Computed values

## ULi2Rb3Cl9 in P-3m1, trigonal
r2SCAN+U results
magnetic moment: 2.00 μB/formula unit